First-principles data

We ran HSE06 on PaCaCs2Se4 in P2/m, #10 and found that its calculated VBM–CBM gap is 2.08 eV.
When wurtzstannite CZTS is calculated with r2SCAN, the specific heat capacity at constant volume cV (T = 298 K) is 0.414 J/g·K.
When ordered ScIn0.5Ga0.5 in P4/mmm, #123 is calculated with r2SCAN, the wavelength of the reflectance dip is 690 nm and the reflectivity at the dip wavelength is 47 %.
We ran r2SCAN on layered lithium niobite and found that its lowest optical phonon frequency at Γ (imaginary shown as negative) is 71.29 1/cm, its average ε∞ is 8.260 and its directionally averaged long-wavelength refractive index is 2.874.
We ran r2SCAN on Ni3MgO6 in C2/m, #12 and found that its calculated VBM–CBM gap is 0.00 eV.
When ordered TaMo1.5W1.5 in Pmmm, #47 (1 + 1 superlattice) is calculated with PET-OMAD-S (machine-learned potential), the G_VRH is 94.83 GPa, the isotropic Young's modulus in the Voigt–Reuss–Hill (VRH) scheme is 253.0 GPa, the Voigt-Reuss-Hill Poisson ratio ν_VRH is 0.334, the polycrystalline P-wave velocity is 4.936 km s⁻¹, the transverse sound velocity vt of the polycrystalline aggregate is 2.464 km s⁻¹ and the Debye temperature derived from elastic moduli is 326.9 K.
We ran r2SCAN on FeSn2 in I4/mcm (at 600 K) (remark: metallic, and in good metals electrons carry most of the heat; by PBEsol, their part is 21 W/(m K) at 300 K; the lattice part leaves out scattering by electrons, so may be too high) and found that its lattice component of thermal conductivity (κl) is 2.5 W/(m K), its phonon thermal conductivity of the isotopically pure crystal is 2.5 W/(m K), its phonon thermal conductivity κph in grains of size 100 nm is 1.9 W/(m K), its thermal diffusivity due to phonons is 1.2 mm²/s, its CV/V is 2.14 MJ/(m³ K) and its anharmonic phonon line width in % of frequency (heat-capacity-weighted average) is 3.3.
When Cr2(PO4)3 in R-3c is calculated with r2SCAN+U, the μ0M is 0.16 T and the spin polarization P at the Fermi energy is 100 %.
When SrCaNb2O7 in Cmcm is calculated with r2SCAN, the ΔEf is -3.16 eV per atom.
We ran r2SCAN on IrAlBiO6 in P-31c, #163 and found that its shear modulus is 72.8 GPa, its Young's modulus E is 186 GPa, its Poisson's ratio is 0.28, its calculated density is 7.99 g/cc, its modulus of hydrostatic compression is 133 GPa and its AU is 0.67.
When Mg5Zn3 in C2/m is calculated with r2SCAN, the DOS(EF) is 0.34 per eV per atom.
When In2YbS4 in Cccm, #66 is calculated with HSE06, the calculated direct gap Eg^dir is 1.54 eV, the calculated SOC-corrected band gap is 0.95 eV and the calculated min. direct gap (incl. SOC) is 0.96 eV.